Calculated properties

Calculations on Ca4SeSF4 in No. 12 with SCAN+rVV10 yield a volume of the unit cell (Z = 2) of 354.2 Å³.